Computed values

compound & symmetry & method & remark & formation energy [eV/atom] \\
\hline
In3Al2AsSb4 & Imm2 & rev-vdW-DF2 & doubtful: it includes the strain energy of another functional's geometry & -0.1 \\